{"compound": "NiPt₂Ti", "space_group": "P4/mmm, #123", "method": "hybrid DFT (HSE06)", "unit cell volume (4 atoms) [Å³]": 55.14}
{"compound": "Ni₄GdMg₈", "space_group": "I4/mmm, #139", "method": "PBE+U", "unit cell volume [Å³]": 459.7, "number of atoms in the cell": 26}
{"compound": "Nb5Ru6Pd", "space_group": "Immm", "method": "DFT-PBEsol", "unit cell volume [Å³]": 366.2, "number of formula units Z": 2}
{"compound": "NbTaHf₂Ge₂", "space_group": "Immm, #71", "method": "DFT (r2SCAN)", "unit cell volume [Å³]": 218.8, "number of atoms in the cell": 12}
{"compound": "In4BiSb3S8", "space_group": "R-3m", "method": "MACE-MPA-0 (machine-learned potential)", "unit cell volume (hexagonal axes, Z = 3) [Å³]": 1228, "volume per atom [Å³]": 25.58}
{"compound": "CH₃BrClF", "space_group": "Pnma, #62", "method": "HSE06+D3(BJ)", "unit cell volume (28 atoms) [Å³]": 419.2, "volume per atom [Å³]": 14.97}
{"compound": "MnMoV₆", "space_group": "P4/mmm, #123", "method": "r²SCAN+rVV10", "unit cell volume (Z = 1) [Å³]": 103.8, "volume per atom [Å³]": 12.97}
{"compound": "GaIn₂Zr", "space_group": "I4/mmm, #139", "method": "DFT (r2SCAN)", "unit cell volume [Å³]": 165.0, "number of formula units Z": 2}
{"compound": "IrRh₂ZrB", "space_group": "P4/mmm, #123", "method": "DFT (r2SCAN)", "unit cell volume [Å³]": 70.10, "number of formula units Z": 1}
{"compound": "SrMg2S3", "space_group": "P-3m1", "method": "DFT (r2SCAN)", "unit cell volume (Z = 1) [Å³]": 123.7}
{"compound": "CaNa₂H₂Cl₂", "space_group": "P4/mmm, #123", "method": "r²SCAN+rVV10", "unit cell volume (Z = 1) [Å³]": 162.2}
{"compound": "Na₆CTe", "space_group": "P6̄m2, #187", "method": "MACE-MPA-0 (machine-learned potential)", "unit cell volume [Å³]": 204.4, "number of formula units Z": 1}